First-principles data

DFT-r2SCAN run on AcHfIrO6 (P312, #149) finished: V_zz at the Ac nucleus = -24.3 ×10²¹ V/m², EFG asymmetry parameter η at the Ac site = 0.13, EFG asymmetry parameter η at the Hf site = 0.60
DFT-r2SCAN run on BeH4Mg (I41/amd, #141) finished: Be–H nearest-neighbor distance = 1.43 Å, Mg–H nearest-neighbor distance = 1.99 Å
DFT-r2SCAN run on InLuScZn (I4/mmm, #139), under biaxial strain of +3% in the (110) plane, other dimensions fixed finished: lowest zone-centre optic mode frequency (negative when imaginary) = 62.79 1/cm
DFT-r2SCAN run on Ag4Au (C2/m) finished: absorptive part of the interband relative permittivity at 0.5 eV = 76, absorptive part of the interband relative permittivity at 0.75 eV = 20, absorptive part of the interband relative permittivity at 1 eV = 7.3, absorptive part of the interband relative permittivity at 1.25 eV = 3.6, absorptive part of the interband relative permittivity at 1.5 eV = 2.0, absorptive part of the interband relative permittivity at 2 eV = 0.89
r²SCAN+U run on MoO5U (Pcca, #54) finished: shear modulus μ = 69.2 GPa, elastic modulus (E) = 182 GPa, Poisson ratio = 0.32, mass per unit volume = 7.02 g/cm³, hydrostatic bulk modulus = 164 GPa, universal anisotropy index A^U = 1.5
DFT-r2SCAN run on α-N4Si3, under +4.5% shear between [0001] and [11-20] finished: lowest zone-centre optic mode frequency (negative when imaginary) = 202.1 1/cm, ε_∞ (isotropic average) = 4.026, mean long-wavelength refractive index = 2.007; vs experiment: unstrained N4Si3 (phase not stated): electronic permittivity 4; unstrained N4Si3 (α, P31c): refractive index 2.1 (single crystal)
r²SCAN+rVV10 with HSE06 band edges run on ZnWO4(010) [P2/c]/SrWO4(101) [I41/a] interface finished: valence-band offset (ZnWO4 minus SrWO4) = -0.287 eV, conduction-band offset (ZnWO4 minus SrWO4) = -1.89 eV
HSE06 + SOC run on CuRb2S4V (Fddd, #70), holes finished: thermoelectric power (TEP) at room temperature with doping of 1e+18 per cubic centimetre = 697 uV/K, thermoelectric power (TEP) at room temperature with doping of 1e+19 per cubic centimetre = 499 uV/K, thermoelectric power (TEP) at room temperature with doping of 1e+20 per cubic centimetre = 302 uV/K, thermoelectric power (TEP) at room temperature with doping of 1e+21 per cubic centimetre = 112 uV/K
r²SCAN+U run on Fe2Li3O6Rh (C2/m, #12) finished: V/N = 9.2 Å^3/atom
DFT-HSE06 run on monoclinic Ga2O3, Be_Ga-N_O pair (remark: Be_Ga–N_O(+6) has rearranged away from the named sites; the host may rearrange around Be_Ga–N_O(+6); Be_Ga–N_O(+6) may not be converged) finished: metastable trap level E_t − E_v (6+/5+) = 0.69 eV, metastable trap depth E_c − E_t (6+/5+) = 3.50 eV
DFT-r2SCAN run on ScAg2Sb (P4/mmm) finished: Sc 3d orbital occupancy per atom = 2.0, band center ε_3d − E_F of occupied Sc states = -2.19 eV, Ag 4d orbital occupancy per atom = 9.8, band center ε_4d − E_F of occupied Ag states = -4.96 eV, Sb 5s orbital occupancy per atom = 1.7, band center ε_5s − E_F of occupied Sb states = -9.92 eV
DFT-r2SCAN run on Li4SnGeO6 (C2) finished: E_hull = 11 meV/atom, atomization energy per atom = 4.63 eV/atom, mass per unit volume = 4.74 g/cm³, E_form (SOC) = -2.084 eV/atom
r²SCAN+rVV10 run on HfRb2Sc2Te6 (C2/m, #12) finished: average Bader volume per Rb atom = 30.1 Å^3, average Bader volume per Sc atom = 11.8 Å^3, average Bader volume per Hf atom = 15.0 Å^3, average Bader volume per Te atom = 46.3 Å^3
r²SCAN+rVV10 run on Cl6Cs2RbTl3 (C2/m, #12) finished: E_f = -1.73 eV/atom
r²SCAN with HSE06 band edges run on Li8O6Pb (R-3, #148), O_i finished: 300 K emission peak width (FWHM) for capture of a VBM hole by the -2 charge state = 0.65 eV
HSE06+D3(BJ) run on C3H9In (P42/n, #86) (remark: without LO-TO splitting) finished: maximum zone-center phonon frequency (no LO-TO splitting) = 3177 1/cm
PBEsol on HSE06 bands run on 2H-AgAlO2, n-type carriers finished: maximum phonon energy = 97 meV
DFT-r2SCAN run on Au5Sr5Zn2 (C2/m, #12) finished: Au 5d orbital occupancy per atom = 9.9, band center ε_5d − E_F of occupied Au states = -4.70 eV, Zn 3d orbital occupancy per atom = 10, band center ε_3d − E_F of occupied Zn states = -7.75 eV
DFT-PBEsol run on BaCu2Ge2Y (P-3m1, #164), Vac_Ge^0, 24 atoms per supercell finished: D(E) averaged from about 0.4 eV below to about 0.4 eV above E_F = 0.428 states/eV per atom
DFT-HSE06 run on laurionite-type HIOPb, C_O (remark: further charges may be stable) finished: trap level E_t − E_v (4+/3+) = 0.16 eV, trap depth E_c − E_t (4+/3+) = 3.52 eV, trap level E_t − E_v (3+/2+) = 0.66 eV, trap depth E_c − E_t (3+/2+) = 3.02 eV, trap level E_t − E_v (2+/+) = 1.67 eV, trap depth E_c − E_t (2+/+) = 2.02 eV
DFT-r2SCAN run on Sc6Ge2PSe3 (C2/m) finished: stiffness matrix element C11 = 182 GPa, stiffness matrix element C12 = 35.3 GPa, stiffness matrix element C13 = 37.6 GPa, stiffness matrix element C22 = 157 GPa, stiffness matrix element C23 = 63.6 GPa, stiffness matrix element C33 = 155 GPa
DFT-r2SCAN run on CCl2EuN2Sr (Cm, #8) finished: magnetization = 0.56 T
r²SCAN shifted to the HSE06 gap run on BiLi6Sb (R-3m, #166) finished: calculated optical absorption onset relative to E_g = 1.26 eV, threshold energy for direct absorption of 10 per micrometer = 2.78 eV, α_dir(589 nm) = 0.40 per μm, ideal solar cell efficiency η (thickness L = 0.5 μm, direct absorption) = 7.5 %
r²SCAN shifted to the HSE06 gap run on Al2GaLi3O6 (C2/m, #12) finished: threshold energy for direct absorption of 1 per micrometer = 7.47 eV, calculated optical absorption onset relative to E_g = 0.28 eV, threshold energy for direct absorption of 10 per micrometer = 7.71 eV, α_dir(589 nm) = 0.00 per μm, ideal solar cell efficiency η (thickness L = 0.5 μm, direct absorption) = 0.0 %